With r2SCAN+rVV10, we obtain for the (10-10) facet of Si-wadeite (potassium tetrasilicate) (remark: a learned potential puts a cut that couldn't be used 0.23 J/m² lower) a surface semi-local DFT ionization potential (IP) of 6.58 eV and a semilocal electron affinity χ = E<sub>vac</sub> − E<sub>C</sub> of 1.02 eV.
With r2SCAN+rVV10, we obtain for the (010) facet of CdInAsS (Pca2<sub>1</sub>, no. 29) a surface semi-local DFT ionization potential (IP) of 5.49 eV and a semilocal electron affinity χ = E<sub>vac</sub> − E<sub>C</sub> of 4.64 eV.
With r2SCAN+rVV10, we obtain for the (001) facet of GeSi<sub>2</sub>O<sub>6</sub> (C2, no. 5) (against: CdTe) a surface semi-local DFT ionization potential (IP) of 8.87 eV and a semilocal electron affinity χ = E<sub>vac</sub> − E<sub>C</sub> of 3.36 eV.
Calculations on the (001) surface of NaCa3MnMo3O16 (P-4) with r2SCAN+rVV10 (remark: from the mean of two faces 0.4 eV apart) yield a surface semi-local DFT ionization potential (IP) of 7.55 eV and a semilocal electron affinity χ = E<sub>vac</sub> − E<sub>C</sub> of 6.26 eV.
Calculations on the (001) facet of Sr<sub>4</sub>AlTi<sub>2</sub>NbO<sub>12</sub> (I4/mmm, no. 139) with r2SCAN+rVV10 (remark: from the mean of two faces 2.4 eV apart) yield a surface semi-local DFT ionization potential (IP) of 5.33 eV and a semilocal electron affinity χ = E<sub>vac</sub> − E<sub>C</sub> of 2.98 eV.
With r2SCAN+rVV10, we obtain for the (0001) surface of CaIn(OH)S2 (R-3m) a surface semi-local DFT ionization potential (IP) of 7.28 eV and a semilocal electron affinity χ = E<sub>vac</sub> − E<sub>C</sub> of 4.98 eV.
With r2SCAN+rVV10, we obtain for the (001) facet of Ra<sub>2</sub>CdO<sub>3</sub> (Immm, no. 71) (remark: about 0.7 eV more on a face of like energy; the crystal distorts in a learned potential) a surface semi-local DFT ionization potential (IP) of 2.77 eV and a semilocal electron affinity χ = E<sub>vac</sub> − E<sub>C</sub> of 1.91 eV.